Simulation summary

La4Bi3Sb [P2/c] by HSE06 → bandgap calculated with spin–orbit coupling (SOC) 0.00 eV
DyPtAl [Pnma] by r2SCAN (remark: 4f levels left out) → bandgap calculated with spin–orbit coupling (SOC) 0.00 eV
La4SnSe3 [I4/mmm] by r2SCAN+rVV10 → bandgap calculated with spin–orbit coupling (SOC) 0.00 eV
BaCa2Pt2 [I4/mmm] by r2SCAN → bandgap calculated with spin–orbit coupling (SOC) 0.00 eV
NiPd2Au [R-3m] by r2SCAN → bandgap calculated with spin–orbit coupling (SOC) 0.00 eV
Mn5Sb4 [P-6m2] by r2SCAN → bandgap calculated with spin–orbit coupling (SOC) 0.00 eV
MgPt6Al [P4/mmm] by r2SCAN → bandgap calculated with spin–orbit coupling (SOC) 0.00 eV
Na2PuCuSb2 [Pmc21] by r2SCAN+rVV10 → bandgap calculated with spin–orbit coupling (SOC) 0.00 eV
Sr2Au2Al [C2/c] by r2SCAN → bandgap calculated with spin–orbit coupling (SOC) 0.00 eV
Li3Pu2ZrS6 [C2/m] by r2SCAN → bandgap calculated with spin–orbit coupling (SOC) 0.00 eV
Bi3Pt3O11 [Pn-3] by r2SCAN → bandgap calculated with spin–orbit coupling (SOC) 0.00 eV
Sc3.75As0.25C3 [I-43d], random alloy by HSE06 → bandgap calculated with spin–orbit coupling (SOC) 1.18 eV
Pt4Cu3Sb [I4/mmm] by HSE06 → bandgap calculated with spin–orbit coupling (SOC) 0.00 eV
YInBi2 [P4/mmm] by HSE06 → bandgap calculated with spin–orbit coupling (SOC) 0.00 eV
Sr3WN3 [P63/m] by HSE06 → bandgap calculated with spin–orbit coupling (SOC) 0.00 eV
BiMg4Ga7Sn4N16 [I-4] by r2SCANh → bandgap calculated with spin–orbit coupling (SOC) 0.51 eV, calculated density 5.96 g/cm^3, decomposition energy ΔEd (compound minus competing phases) 149 meV atom⁻¹